{"compound": "YCuBi2", "space_group": "P4/nmm, tetragonal", "method": "r²SCAN+D3(BJ)", "unit cell volume [Å³]": 192.9, "number of atoms in the cell": 8, "volume per atom [Å³]": 24.11}
{"compound": "Ag4Al", "space_group": "I4/m, tetragonal", "method": "GGA-PBEsol", "unit cell volume (Z = 2) [Å³]": 163.1, "volume per atom [Å³]": 16.31}
{"compound": "MgP2O4F4", "space_group": "I-4, tetragonal", "method": "r²SCAN+rVV10", "unit cell volume [Å³]": 782.3, "number of formula units Z": 4}
{"compound": "SrAg2O2", "space_group": "I41/amd", "method": "r2SCAN meta-GGA", "unit cell volume (20 atoms) [Å³]": 333.6}
{"compound": "In3GaSb4", "space_group": "I-42m, tetragonal", "method": "r2SCAN meta-GGA", "unit cell volume [Å³]": 1073, "number of formula units Z": 4, "volume per atom [Å³]": 33.53}
{"compound": "LiCu2GaS4", "space_group": "I-4, tetragonal", "method": "r2SCAN meta-GGA", "unit cell volume [Å³]": 297.1, "number of atoms in the cell": 16}
{"compound": "4H-GeC", "method": "DFT-LDA", "unit cell volume [Å³]": 93.81, "number of formula units Z": 4}
{"compound": "Y2Zn2NiPtGe4", "space_group": "C222", "method": "HSE03", "unit cell volume (Z = 2) [Å³]": 348.9}
{"compound": "InAl4AsSb4", "space_group": "R3m, rhombohedral", "method": "BEEF-vdW", "unit cell volume (hexagonal axes) [Å³]": 911.1, "number of formula units Z": 3}
{"compound": "anti-ReO3 Cu3N", "method": "PET-OMat-S (machine-learned potential)", "unit cell volume (Z = 1) [Å³]": 55.38}
{"compound": "C3H2N2Cl12", "space_group": "P1", "method": "PBE+D3", "unit cell volume (Z = 1) [Å³]": 452.4, "volume per atom [Å³]": 23.81}
{"compound": "B35 FeGe", "method": "HSE06 hybrid DFT", "unit cell volume [Å³]": 93.69, "number of formula units Z": 3}